Simulation summary

With PBEsol, we obtain for rhombohedral Sn2NiPtZr2 [R3m] a volume of the unit cell (hexagonal axes, Z = 3) of 359.5 Å³. Calculations on monoclinic Nb2SnNiO8 [C2/m] with LDA yield a volume of the unit cell (Z = 2) of 309.7 Å³ and a volume per atom of 12.90 Å³. With rev-vdW-DF2, we obtain for orthorhombic Ta4BeTe4 [Pbam] a volume of the unit cell of 906.5 Å³ and a number of atoms in the cell of 36. With MACE-MPA-0 (machine-learned potential), we obtain for CaBi2SnO6 [R3] a volume of the unit cell (hexagonal axes) of 459.1 Å³ and a number of atoms in the cell of 30.